DFT results

According to GGA-PBE, Ba2BiTaO6 (P4/mmm) has a volume of the unit cell of 162.9 Å³ and a number of formula units Z of 1. According to r2SCAN+U, CdMnO2 (P3m1) has a volume of the unit cell (4 atoms) of 59.24 Å³.